Computed values

| compound | symmetry | system | theory | lowest optical-branch frequency at the BZ center (negative for an imaginary mode) [cm^-1] |
|---|---|---|---|---|
| MgCd$_2$Te$_3$ | Cmc2$_1$ | with the lattice vectors of MgHg$_2$Te$_3$ | CAM-B3LYP | 37.40 |